Computed values

Q: What does r2SCAN give for PdAl₁₂ (Cmmm, No. 65)?
A: The unit-cell volume (26 atoms) is 424.1 Å³ and the volume per atom is 16.31 Å³.

Q: What does PBEsol give for Y₃PdZn₂ (P4/mmm, No. 123)?
A: The unit-cell volume is 128.4 Å³ and the number of atoms in the cell is 6.

Q: What does LAK give for half-Heusler LaPtBi (F-43m)?
A: The unit-cell volume (Z = 4) is 353.0 Å³.

Q: What does PET-OMat-S (machine-learned potential) give for L11 NiCu (R3̄m, No. 166)?
A: The unit-cell volume (hexagonal axes, Z = 3) is 66.99 Å³ and the volume per atom is 11.17 Å³.

Q: What does PET-OMat-S (machine-learned potential) give for Sc₄PdPtAl₂ (Pmm2, No. 25)?
A: The unit-cell volume (8 atoms) is 157.0 Å³.

Task: estimate the HSE06 result for NbMo₂Al (P4/mmm, No. 123).
Answer: unit-cell volume (Z = 1) 63.12 Å³

Q: What does r2SCAN+rVV10 give for Rb2KAlP2 (Ibam)?
A: The unit-cell volume (24 atoms) is 711.8 Å³.

Q: What does PBEsol give for cubic spinel Zn2GeO4 (Fd-3m)?
A: The unit-cell volume (Z = 8) is 581.2 Å³.

Task: estimate the r2SCAN result for MoO₃ (Cc, No. 9).
Answer: unit-cell volume 547.2 Å³ and number of formula units Z 8

Task: estimate the r2SCAN+rVV10 result for RbHg₂InTe₄ (I222, No. 23).
Answer: unit-cell volume 601.8 Å³ and number of atoms in the cell 16

Task: estimate the LDA result for GaGeSb (R3̄m, No. 166).
Answer: unit-cell volume (hexagonal axes, Z = 6) 466.2 Å³

Task: estimate the r2SCAN result for Ru₂C (Pnnm, No. 58).
Answer: unit-cell volume 67.97 Å³ and number of atoms in the cell 6